Compound	Symmetry	Case	Functional	Remark	Surface energy [J/m2]
Al2ZnSc (111) surface	P4/mmm	-	r²SCAN	-	1.57
ThCr2Si2-type Co2SrSi2 (100) surface	-	7.8 Å thick	mBEEF	doubtful: it includes the strain energy of another functional's geometry	1.42
In2Ag2Ba (113) surface	Pnma	-	r²SCAN	-	0.65
Ti2ZrN2 (01-15) surface	R-3m	-	r²SCAN	-	1.68
Cr2BiGdO6 (001) surface	Pmn2_1	-	r²SCAN	-	1.43
Ca6ZnAl	I4/mmm	(100) surface, 13.2 Å film	r2SCAN+rVV10	doubtful: it includes the strain energy of another functional's geometry	0.67
Cd5TeS4 (1110) surface	I-4m2	Cd5TeS4 termination above Cd5TeS4	r2SCAN+rVV10	-	0.50
Ba2GeTe2Se2 (010) surface	P2_1/m	-	r2SCAN+rVV10	-	0.43